[r2SCAN] CoPt2Al4 in C2/m: unit-cell volume = 203.9 Å³, number of atoms in the cell = 14
[HSE06] iron(III) oxyfluoride (FeOF) in P31m: unit-cell volume (9 atoms) = 97.83 Å³, volume per atom = 10.87 Å³
[optB86b-vdW] B2 YIr: unit-cell volume = 39.52 Å³, number of formula units Z = 1, volume per atom = 19.76 Å³
[HSE06+D3] Bi4Sb2Se9 in C2/m: unit-cell volume (Z = 2) = 875.6 Å³, volume per atom = 29.19 Å³
[PET-MAD-S 1.6 (machine-learned potential)] MgZnO2 in Pmn21: unit-cell volume = 189.1 Å³, number of formula units Z = 4
[r2SCAN] BaZr6Pb in Cmcm: unit-cell volume = 878.7 Å³, number of atoms in the cell = 32, volume per atom = 27.46 Å³
[HSE06] Ba2HgS2Br2 in C2/m: unit-cell volume (14 atoms) = 553.0 Å³
[HSE06] BiMgO(BO3) in Pnma: unit-cell volume = 318.9 Å³, number of atoms in the cell = 28, volume per atom = 11.39 Å³
[PBEsol] Nb6Mo in C2/m: unit-cell volume (14 atoms) = 239.3 Å³
[HSE06] Nb4BC7 in P-6m2: unit-cell volume = 106.8 Å³, number of formula units Z = 1, volume per atom = 8.897 Å³
[r²SCAN+rVV10] CdIn2Se3S in R-3m: unit-cell volume (hexagonal axes, Z = 6) = 1068 Å³, volume per atom = 25.43 Å³
[AM05] scandium oxysulphide (Sc2O2S) in P-3m1: unit-cell volume = 66.56 Å³, number of formula units Z = 1, volume per atom = 13.31 Å³
[PET-MAD-S 1.6 (machine-learned potential)] LaAuTe2 in R-3m: unit-cell volume (hexagonal axes) = 363.8 Å³, number of formula units Z = 3
[r2SCAN] Cs4CuO4 in P42/nmc: unit-cell volume (18 atoms) = 430.6 Å³
[PBEsol] cuprite red copper oxide: unit-cell volume = 76.70 Å³, number of formula units Z = 2
[PBEsol] TiAl3-type VPd3 (remark: not the ground state): unit-cell volume = 112.1 Å³, number of atoms in the cell = 8
[BEEF-vdW] MnFe2Rh in I4/mmm (remark: doubtful: it relaxed to a cell whose proportions differ from the given one's by over 8%): unit-cell volume (Z = 2) = 106.3 Å³
[HSE03] SnSiP2 in I-42d: unit-cell volume = 343.0 Å³, number of formula units Z = 4, volume per atom = 21.44 Å³
[PBEsol] MgLa4P4O in P-43m: unit-cell volume = 238.2 Å³, number of formula units Z = 1
[r2SCAN] Mo2RhPt in P4/mmm: unit-cell volume = 59.43 Å³, number of atoms in the cell = 4, volume per atom = 14.86 Å³
[r2SCAN] ZnPd2SiO5 in I-42d: unit-cell volume = 878.4 Å³, number of formula units Z = 8
[PBE] LaAsTe in Pnma: unit-cell volume = 346.2 Å³, number of atoms in the cell = 12
[r2SCAN] K2Au2ICl3 in Cm: unit-cell volume = 579.7 Å³, number of formula units Z = 2
[r2SCAN] Nb2NiRh2 in C2/m: unit-cell volume = 147.8 Å³, number of atoms in the cell = 10
[r²SCAN+rVV10] C6H8Br2HgN2 in P-1: unit-cell volume = 466.3 Å³, number of atoms in the cell = 38
[MACE-MPA-0 (machine-learned potential)] BaSr3Mg2As4 in Cm: unit-cell volume = 601.8 Å³, number of atoms in the cell = 20
[PBEsol] Y2ScAl5N8 in P1: unit-cell volume (16 atoms) = 167.6 Å³, volume per atom = 10.48 Å³
[r2SCAN] KSc4O6 in P21/m: unit-cell volume (Z = 2) = 311.1 Å³
[r2SCAN] Li2PtSi3 in R-3m: unit-cell volume (hexagonal axes, 18 atoms) = 265.1 Å³
[PET-MAD-S 1.6 (machine-learned potential)] Cd5ZnS5Se in P3m1: unit-cell volume (Z = 1) = 299.0 Å³
[MS-PBEl] Cd2Ge2PSb3 in C2: unit-cell volume (16 atoms) = 467.7 Å³
[PBE] cubic zirconium(IV) oxide in Fm-3m: unit-cell volume (12 atoms) = 134.3 Å³